Simulation summary

Formula & Method & Work of separation [J/m^2] & Minimum atom–atom distance between film and substrate [Å] & ΔΦ (Ag2F relative to PtSi) [eV] \\
\hline
P-3m1 Ag2F(10-10) on Pnma PtSi(011) & r2SCAN+rVV10 & 2.22 & 1.64 & 0.0230 \\